Simulation summary

| Crystal | Symmetry | Theory | Result |
|---|---|---|---|
| Ni3Sb2Te2 | Cm | r2SCAN | energy of formation -0.21 eV/atom |
| Cs2CeI2Br4 | I4/mmm | r²SCAN shifted to the HSE06 gap+SOC | refractive index at long wavelengths 1.96; electronic permittivity 3.83; refractive index at 589 nm 2.16; birefringence at long wavelengths 0.100; birefringence at 589 nm 0.217; onset of direct absorption at 1 per μm 2.24 eV |